Simulation summary

We ran PET-OMat-S (machine-learned potential) on PbScY [I4/mmm] and found that its unit cell volume (12 atoms) is 330.5 Å³. We ran CHGNet 0.3.0 (machine-learned potential) on LiV2O4 [Fd-3m] and found that its unit cell volume (56 atoms) is 600.6 Å³ and its volume per atom is 10.72 Å³. When Fe2VO5 [C2/c] is calculated with r2SCANh, the unit cell volume (32 atoms) is 387.5 Å³. When BeAl2SiN4 [Pna21] is calculated with r2SCAN, the unit cell volume is 299.2 Å³, the number of atoms in the cell is 32 and the volume per atom is 9.350 Å³. When Ti3Rh5 [P4/mmm] is calculated with HSE06, the unit cell volume (Z = 1) is 115.9 Å³. We ran r2SCAN on GaAgMgSe₂S [P1] and found that its unit cell volume is 290.8 Å³ and its number of formula units Z is 2. When Mg₃Sr [P6₃/mmc] is calculated with PBE, the unit cell volume (Z = 2) is 240.8 Å³ and the volume per atom is 30.10 Å³. We ran r2SCAN0 on magnesium chromite (MgCr₂O₄) [Cmcm] and found that its unit cell volume is 257.6 Å³ and its number of atoms in the cell is 28. When ZnPtScLu [P4/nmm] is calculated with r2SCAN, the unit cell volume is 152.2 Å³, the number of atoms in the cell is 8 and the volume per atom is 19.02 Å³. We ran EAM (force field) on AgAu [Pm-3m] and found that its unit cell volume is 34.32 Å³, its number of atoms in the cell is 2 and its volume per atom is 17.16 Å³. When CuHf₅Sb₃ [P6₃/mcm] is calculated with r2SCAN, the unit cell volume (Z = 2) is 360.9 Å³. We ran r2SCAN on La3AlO [Pm-3m] and found that its unit cell volume is 127.6 Å³ and its number of atoms in the cell is 5. We ran r2SCAN on Ti₃Mn₂MgO₈ [R-3m] and found that its unit cell volume (hexagonal axes, 42 atoms) is 464.9 Å³. We ran HSEsol on SnSe [Cmcm] and found that its unit cell volume (8 atoms) is 205.1 Å³. When RhCrAs [P-62m] is calculated with PBE, the unit cell volume (Z = 3) is 134.4 Å³ and the volume per atom is 14.93 Å³. When ZrY₂Se₅ [Cmcm] is calculated with r2SCAN+rVV10, the unit cell volume (Z = 4) is 968.6 Å³. We ran EAM (force field) on Fe2Co2Pd5Au3 [Cm] and found that its unit cell volume is 341.0 Å³ and its number of atoms in the cell is 24. We ran PBEsol on InPd₅ [P4/mmm] and found that its unit cell volume is 92.45 Å³ and its number of atoms in the cell is 6. We ran r2SCAN+U on alpha-VNaO₂ and found that its unit cell volume (hexagonal axes, Z = 3) is 125.4 Å³. We ran PET-OMAD-S (machine-learned potential) on VNb₅As₂ [P-4m2] and found that its unit cell volume is 127.7 Å³, its number of formula units Z is 1 and its volume per atom is 15.96 Å³. When Ga2AlSb3 [I-4m2] is calculated with LDA, the unit cell volume (Z = 2) is 334.5 Å³. We ran r2SCAN on Mo₃Nb₂O₁₄ [Pm] and found that its unit cell volume (Z = 4) is 1062 Å³. When Ru₂CaO₄ [Pnma] is calculated with r2SCAN, the unit cell volume is 306.0 Å³ and the number of formula units Z is 4. When KClF₆ [R-3m] is calculated with LDA, the unit cell volume (hexagonal axes) is 325.6 Å³ and the number of atoms in the cell is 24. We ran r2SCAN on Mg₁₂Sc₃Si [P2₁/m] and found that its unit cell volume (32 atoms) is 720.6 Å³. When Mn₃NbC [P4/nmm] is calculated with r2SCAN, the unit cell volume is 131.3 Å³ and the number of formula units Z is 2. When Pt₄Ru₄Sb [I4₁/amd] is calculated with r2SCAN, the unit cell volume (Z = 4) is 571.3 Å³. We ran r2SCAN+SOC on Al₄Cu₂RuIr [P3m1] and found that its unit cell volume (Z = 1) is 115.2 Å³. We ran PBEsol on TlO3Cl [R3m] and found that its unit cell volume (hexagonal axes, 15 atoms) is 252.2 Å³. When TaVTiS₆ [P3m1] is calculated with BEEF-vdW (remark: doubtful: it relaxed to a cell whose proportions differ from the given one's by over 8%), the unit cell volume (Z = 1) is 183.8 Å³ and the volume per atom is 20.42 Å³. We ran MACE-MPA-0 (machine-learned potential) on GaInTe₃ [P6₃/mmc] and found that its unit cell volume is 327.2 Å³, its number of formula units Z is 2 and its volume per atom is 32.72 Å³. When CsWOF5 [I4mm] is calculated with HSE06+D3, the unit cell volume is 455.4 Å³ and the number of formula units Z is 2.